Simulation summary

Within PET-OMAD-S (machine-learned potential), ZnHgCd2Te4 [P-4m2, no. 115] is found to have a cell volume V (8 atoms) of 261.7 Å³ and a volume per atom of 32.71 Å³.

TlHf2C MAX phase was studied in DFT (r2SCAN), where its cell volume V (Z = 2) equals 141.4 Å³.

Al5NiTi2 [P2, no. 3] was studied in MACE-MPA-0 (machine-learned potential), where its cell volume V equals 122.9 Å³ and its number of formula units Z equals 1.

Within DFT (PBEsol), In2Pd4Ca [I4/mcm, no. 140] is found to have a cell volume V (28 atoms) of 539.4 Å³.